Q: What does DFT-r2SCAN give for AsSbSr2Zn (space group Cmc2_1, No. 36)?
A: The volume of the conventional unit cell is 603.4 Å³ and the number of formula units Z is 4.

Q: What does DFT-PBEsol give for ordered MgSi0.5Ge0.5O3 (space group P1, No. 1) (remark: doubtful: it relaxed to a cell whose proportions differ from the given one's by over 8%)?
A: The unit cell volume (10 atoms) is 107.4 Å³ and the volume per atom is 10.74 Å³.

Task: estimate the DFT-r2SCAN result for gadolinium monosulfide (GdS) (space group Fm-3m, No. 225).
Answer: unit-cell volume 174.6 Å³ and number of formula units Z 4

Q: What does r2SCAN+rVV10 give for C19H15N3O2 (space group P-1, No. 2)?
A: The unit-cell volume (78 atoms) is 735.5 Å³ and the volume per atom is 9.430 Å³.

Task: estimate the DFT-r2SCAN result for Bi2NiSe5Sr (space group P2_1/m, No. 11).
Answer: conventional cell volume 1024 Å³ and number of formula units Z 4

Q: What does PET-OMAD-S (machine-learned potential) give for quartz-type germanium oxide?
A: The conventional cell volume (Z = 3) is 122.5 Å³.

Q: What does revPBE0 give for AuCdCuGeTe4 (space group I-4, No. 82)?
A: The unit cell volume (16 atoms) is 490.6 Å³.

Q: What does DFT-r2SCAN give for CdNpO6Pb2 (space group P2_1/c, No. 14)?
A: The unit cell volume is 304.4 Å³, the number of formula units Z is 2 and the volume per atom is 15.22 Å³.

Q: What does DFT-r2SCAN give for BaSr(O2)2 (space group C2/m)?
A: The unit cell volume (12 atoms) is 187.1 Å³.

Q: What does PET-OMat-S (machine-learned potential) give for Al2PtRu (space group P4/mmm, No. 123)?
A: The unit cell volume is 55.69 Å³ and the number of atoms in the cell is 4.

Task: estimate the rVV10 result for beta-silver(I) iodide.
Answer: conventional cell volume 144.8 Å³ and number of formula units Z 2

Q: What does SevenNet-0+D3(BJ) (machine-learned potential) give for AuCsO2 (space group C2/m, No. 12)?
A: The cell volume (8 atoms) is 169.2 Å³.

Task: estimate the DFT-r2SCAN result for AuMgScZn (space group F-43m, No. 216).
Answer: unit-cell volume 285.9 Å³ and number of formula units Z 4

Q: What does HSE06+D3 give for Co2SiTi (space group Fm-3m, No. 225)?
A: The unit-cell volume is 179.7 Å³ and the number of atoms in the cell is 16.

Q: What does r2SCAN+rVV10 give for Bi4O5S (space group Pbcn, No. 60)?
A: The volume of the conventional unit cell (80 atoms) is 1436 Å³.

Task: estimate the r2SCAN+rVV10 result for AsGe2Hg2Sb3 (space group C2, No. 5).
Answer: unit cell volume 470.8 Å³ and number of formula units Z 2